DFT results

[r2SCAN+rVV10 with HSE06 band edges] C24H18Cu2I2N4O3 (C2), copper vacancy defect, assuming phase equilibrium with the bulk decomposition products (remark: further charges may be stable): ΔH_f (E_F = E_VBM + E_g/2) = 0.31 eV
[r2SCAN with HSE06 band edges] La2Si2O7 (P1), Al on Si's site, site 1a at 0.58 0.44 0.36, in the growth that favours it most: ΔH_f (E_F = E_VBM + E_g/2) = -0.26 eV
[r2SCAN+rVV10 with HSE06 band edges] Ag2CdSnSe2S2 (Fmm2), indium-for-cadmium substitution, in the growth regime where the defect forms most readily: ΔH_f (E_F = E_VBM + E_g/2) = 0.35 eV
[r2SCAN+rVV10 with HSE06 band edges] copper zirconium telluride Cu2ZrTe3 (C2/m), interstitial tellurium, in the growth regime where the defect forms most readily (remark: further charges may be stable): ΔH_f (E_F = E_VBM + E_g/2) = 1.66 eV
[r2SCAN with HSE06 band edges] Ga2SbP (I-42d), O on P's site, in the growth that favours it most: ΔH_f (E_F = E_VBM + E_g/2) = 1.97 eV
[r2SCAN with HSE06 band edges] clinopyroxene ZnSiO3 (C2/c), aluminum-for-silicon substitution, in the growth regime where the defect forms most readily (remark: further charges may be stable): ΔH_f (E_F = E_VBM + E_g/2) = 0.88 eV
[r2SCAN+rVV10 with HSE06 band edges] defect chalcopyrite ZnAl2Te4, neodymium-for-zinc substitution, in the growth regime where the defect forms most readily: ΔH_f (E_F = E_VBM + E_g/2) = 1.76 eV
[r2SCAN with HSE06 band edges] brannerite-type ZnV2O6, interstitial oxygen, in the growth regime where the defect forms most readily: ΔH_f (E_F = E_VBM + E_g/2) = 2.48 eV
[r2SCAN+rVV10 with HSE06 band edges] MgMoTeO6 (P21212), Li on Mg's site, in the growth that favours it most (remark: further charges may be stable): ΔH_f (E_F = E_VBM + E_g/2) = 0.46 eV
[r2SCAN+rVV10 with HSE06 band edges] ordered CdSe0.2S0.8 (R3m), interstitial selenium, in the growth regime where the defect forms most readily: ΔH_f (E_F = E_VBM + E_g/2) = 1.74 eV
[r2SCAN with HSE06 band edges] barium germanide Ba2Ge (Pnma), interstitial hydrogen atom, in the growth regime where the defect forms most readily (remark: further charges may be stable): ΔH_f (E_F = E_VBM + E_g/2) = 0.53 eV
[r2SCAN with HSE06 band edges] SiP2O7 (P63/m), chlorine-for-oxygen substitution, most favourable growth environment for this defect, position 12i, (x, y, z) = (0.06, 0.33, 0.09): ΔH_f (E_F = E_VBM + E_g/2) = 2.54 eV
[r2SCAN with HSE06 band edges] BeCdSi2P4 (I-4), beryllium vacancy defect, in the growth regime where the defect forms most readily (remark: further charges may be stable): ΔH_f (E_F = E_VBM + E_g/2) = 1.39 eV
[r2SCAN with HSE06 band edges] ordered Sr0.75Ca0.25HfO3 (Pm), lanthanum-for-strontium substitution, Wyckoff 1a (0.48, 0, 0.51), at the chemical potential limit that most favors the defect (remark: further charges may be stable): ΔH_f (E_F = E_VBM + E_g/2) = -1.86 eV
[r2SCAN with HSE06 band edges] IrPTe (Pbca), phosphorus vacancy defect, in the growth regime where the defect forms most readily (remark: further charges may be stable): ΔH_f (E_F = E_VBM + E_g/2) = 1.70 eV
[r2SCAN+rVV10 with HSE06 band edges] Sn2TeSe6 (C2/m), antimony-for-tin substitution, in the growth regime where the defect forms most readily: ΔH_f (E_F = E_VBM + E_g/2) = 0.27 eV